First-principles data

We ran DFT (r2SCAN) on Gd2Co2Al (space group Immm) and found that its E_form is -0.23 eV atom⁻¹.